Task: estimate the r2SCAN meta-GGA result for orthorhombic AsLaNRu₂ (No. 63).
Answer: energy above the convex hull 27 meV atom⁻¹, cohesive energy Ec 5.59 eV atom⁻¹, DOS(EF) 0.48 per eV per atom, γ_bare 5.65 mJ/(mol K²) and density 8.83 g cm⁻³

Q: What does r2SCAN meta-GGA give for tetragonal Ga₃Nb₅ (No. 140)?
A: The energy above the convex hull is 10 meV atom⁻¹, the cohesive energy Ec is 5.50 eV atom⁻¹, the DOS(EF) is 0.52 per eV per atom, the γ_bare is 9.92 mJ/(mol K²) and the density is 8.32 g cm⁻³.

Q: What does r2SCAN meta-GGA give for tetragonal Ca₅Cu₂In (No. 140)?
A: The energy above the convex hull is 6 meV atom⁻¹, the cohesive energy Ec is 2.82 eV atom⁻¹, the DOS(EF) is 0.55 per eV per atom, the γ_bare is 10.24 mJ/(mol K²) and the density is 3.20 g cm⁻³.

Q: What does r2SCAN meta-GGA give for TiRh2Pt (P4/mmm)?
A: The energy above the convex hull is 0.0 meV atom⁻¹, the cohesive energy Ec is 6.13 eV atom⁻¹, the DOS(EF) is 0.52 per eV per atom, the γ_bare is 4.92 mJ/(mol K²), the density is 13.08 g cm⁻³ and the formation energy per atom including spin-orbit coupling is -0.814 eV atom⁻¹.

Q: What does r2SCAN meta-GGA give for monoclinic Al₂Sr₂Zn (No. 12)?
A: The energy above the convex hull is 51 meV atom⁻¹, the cohesive energy Ec is 2.68 eV atom⁻¹, the DOS(EF) is 0.58 per eV per atom, the γ_bare is 6.85 mJ/(mol K²) and the density is 3.55 g cm⁻³.

Q: What does r2SCAN meta-GGA give for Au4SnSb3 (Imm2)?
A: The energy above the convex hull is 39 meV atom⁻¹, the cohesive energy Ec is 3.10 eV atom⁻¹, the DOS(EF) is 0.37 per eV per atom, the γ_bare is 6.88 mJ/(mol K²), the density is 11.18 g cm⁻³ and the formation energy per atom including spin-orbit coupling is -0.032 eV atom⁻¹.

Q: What does r2SCAN meta-GGA give for hexagonal AgLaSi (No. 187)?
A: The energy above the convex hull is 42 meV atom⁻¹, the cohesive energy Ec is 4.40 eV atom⁻¹, the DOS(EF) is 0.50 per eV per atom, the γ_bare is 3.54 mJ/(mol K²) and the density is 6.39 g cm⁻³.

Task: estimate the r2SCAN meta-GGA result for orthorhombic GaOZr₃ (No. 63).
Answer: energy above the convex hull 0.0 meV atom⁻¹, cohesive energy Ec 6.05 eV atom⁻¹, DOS(EF) 0.47 per eV per atom, γ_bare 5.60 mJ/(mol K²) and density 7.04 g cm⁻³

Q: What does r2SCAN meta-GGA give for tetragonal In₂NiRh₄Zn (No. 123)?
A: The energy above the convex hull is 40 meV atom⁻¹, the cohesive energy Ec is 4.43 eV atom⁻¹, the DOS(EF) is 0.40 per eV per atom, the γ_bare is 7.60 mJ/(mol K²) and the density is 10.79 g cm⁻³.

Task: estimate the r2SCAN+rVV10 result for monoclinic Nb₂Te₆W (No. 12).
Answer: energy above the convex hull 44 meV atom⁻¹, cohesive energy Ec 4.47 eV atom⁻¹, DOS(EF) 0.30 per eV per atom, γ_bare 6.39 mJ/(mol K²), density 7.80 g cm⁻³ and formation energy per atom including spin-orbit coupling -0.350 eV atom⁻¹

Task: estimate the r2SCAN meta-GGA result for trigonal Ir₂RuY₃ (No. 164).
Answer: energy above the convex hull 21 meV atom⁻¹, cohesive energy Ec 6.19 eV atom⁻¹, DOS(EF) 0.36 per eV per atom, γ_bare 5.10 mJ/(mol K²), density 10.54 g cm⁻³ and formation energy per atom including spin-orbit coupling -0.690 eV atom⁻¹

Q: What does r2SCAN meta-GGA give for cubic antiperovskite NNi₃Zn?
A: The energy above the convex hull is 0.0 meV atom⁻¹, the cohesive energy Ec is 4.22 eV atom⁻¹, the DOS(EF) is 0.48 per eV per atom, the γ_bare is 5.70 mJ/(mol K²) and the density is 8.21 g cm⁻³.

Q: What does r2SCAN meta-GGA give for tetragonal Ir₄MnSi₃Zr₂ (No. 115)?
A: The energy above the convex hull is 78 meV atom⁻¹, the cohesive energy Ec is 6.63 eV atom⁻¹, the DOS(EF) is 0.47 per eV per atom, the γ_bare is 11.1 mJ/(mol K²), the density is 11.42 g cm⁻³ and the formation energy per atom including spin-orbit coupling is -0.914 eV atom⁻¹.

Task: estimate the r2SCAN meta-GGA result for rhombohedral Co₆Nb₄Ta₃ (No. 166).
Answer: energy above the convex hull 43 meV atom⁻¹, cohesive energy Ec 6.11 eV atom⁻¹, DOS(EF) 0.89 per eV per atom, γ_bare 27.3 mJ/(mol K²), density 11.31 g cm⁻³ and formation energy per atom including spin-orbit coupling -0.118 eV atom⁻¹

Q: What does r2SCAN meta-GGA give for Ca4CuAg3 (Pmm2)?
A: The energy above the convex hull is 13 meV atom⁻¹, the cohesive energy Ec is 2.85 eV atom⁻¹, the DOS(EF) is 0.59 per eV per atom, the γ_bare is 11.20 mJ/(mol K²) and the density is 4.36 g cm⁻³.

Task: estimate the r2SCAN meta-GGA result for tetragonal GaScSn₂ (No. 123).
Answer: energy above the convex hull 123 meV atom⁻¹, cohesive energy Ec 3.64 eV atom⁻¹, DOS(EF) 0.43 per eV per atom, γ_bare 4.04 mJ/(mol K²), density 6.65 g cm⁻³ and formation energy per atom including spin-orbit coupling -0.287 eV atom⁻¹

Task: estimate the r2SCAN meta-GGA result for hexagonal BaSr (No. 194).
Answer: energy above the convex hull 0.0 meV atom⁻¹, cohesive energy Ec 1.94 eV atom⁻¹, DOS(EF) 0.79 per eV per atom, γ_bare 3.70 mJ/(mol K²) and density 3.01 g cm⁻³

Task: estimate the r2SCAN+rVV10 result for La3AgN (Cmcm).
Answer: energy above the convex hull 34 meV atom⁻¹, cohesive energy Ec 4.87 eV atom⁻¹, DOS(EF) 0.88 per eV per atom, γ_bare 10.40 mJ/(mol K²) and density 6.93 g cm⁻³

Q: What does r2SCAN meta-GGA give for orthorhombic AgAlZn₂ (No. 47)?
A: The energy above the convex hull is 38 meV atom⁻¹, the cohesive energy Ec is 2.35 eV atom⁻¹, the DOS(EF) is 0.25 per eV per atom, the γ_bare is 2.40 mJ/(mol K²) and the density is 7.18 g cm⁻³.

Q: What does r2SCAN meta-GGA give for tetragonal Rh₂SnY (No. 139)?
A: The energy above the convex hull is 0.0 meV atom⁻¹, the cohesive energy Ec is 5.39 eV atom⁻¹, the DOS(EF) is 0.34 per eV per atom, the γ_bare is 3.24 mJ/(mol K²), the density is 9.53 g cm⁻³ and the formation energy per atom including spin-orbit coupling is -0.817 eV atom⁻¹.

Q: What does r2SCAN meta-GGA give for Ga7Al5 (C2/m)?
A: The energy above the convex hull is 113 meV atom⁻¹, the cohesive energy Ec is 3.04 eV atom⁻¹, the DOS(EF) is 0.37 per eV per atom, the γ_bare is 10.4 mJ/(mol K²) and the density is 5.12 g cm⁻³.

Q: What does r2SCAN meta-GGA give for tetragonal La₈SSn₅ (No. 82)?
A: The energy above the convex hull is 81 meV atom⁻¹, the cohesive energy Ec is 4.68 eV atom⁻¹, the DOS(EF) is 0.65 per eV per atom, the γ_bare is 21.6 mJ/(mol K²), the density is 6.31 g cm⁻³ and the formation energy per atom including spin-orbit coupling is -1.062 eV atom⁻¹.

Task: estimate the r2SCAN meta-GGA result for monoclinic CoPtSc₄ (No. 15).
Answer: energy above the convex hull 62 meV atom⁻¹, cohesive energy Ec 4.98 eV atom⁻¹, DOS(EF) 0.80 per eV per atom, γ_bare 11.40 mJ/(mol K²), density 6.02 g cm⁻³ and formation energy per atom including spin-orbit coupling -0.560 eV atom⁻¹

Task: estimate the r2SCAN meta-GGA result for hexagonal Al₂PtTi₆ (No. 189).
Answer: energy above the convex hull 67 meV atom⁻¹, cohesive energy Ec 5.01 eV atom⁻¹, DOS(EF) 0.89 per eV per atom, γ_bare 18.81 mJ/(mol K²), density 5.89 g cm⁻³ and formation energy per atom including spin-orbit coupling -0.458 eV atom⁻¹